DFT (PBEsol) gives Co₂N (Pnnm) (+1.6% biaxial strain in the (001) plane) a lowest optical phonon at the zone centre (negative if imaginary) of 99.83 cm⁻¹.

DFT (r2SCAN) predicts that KLaBaF6 (P3) (remark: doubtful) has a lowest optical phonon at the zone centre (negative if imaginary) of 20.16 cm⁻¹, a mean electronic relative permittivity of 2.399, a long-wavelength refractive index (mean over directions) of 1.549 and a birefringence (extraordinary less ordinary index) of 0.018.

PET-OMAD-S (machine-learned potential) gives Zr₄Ru (I4/m) a lowest optical phonon at the zone centre (negative if imaginary) of 66.84 cm⁻¹.

DFT (PBEsol) predicts that In₄P₃Sb (Amm2) (+0.75% biaxial strain in the (100) plane) has a lowest optical phonon at the zone centre (negative if imaginary) of 33.98 cm⁻¹.

hybrid DFT (HSE06) gives PtAlSi (F-43m) a lowest optical phonon at the zone centre (negative if imaginary) of 246.0 cm⁻¹.

rVV10 predicts that Pt₃Se₄Te₂ (P3m1) (+0.8% uniaxial strain along [11-20]) has a lowest optical phonon at the zone centre (negative if imaginary) of 28.86 cm⁻¹.

DFT (PBEsol) gives TiP₄ (C2/m) a lowest optical phonon at the zone centre (negative if imaginary) of 130.0 cm⁻¹, an electron-phonon coupling constant λ of 0.331 and an electrons' mean free path at 300 K of 8.714 nm.

PET-OMAD-S (machine-learned potential) predicts that Li₂CdSnS₄ (I-42m) has a lowest optical phonon at the zone centre (negative if imaginary) of 71.54 cm⁻¹.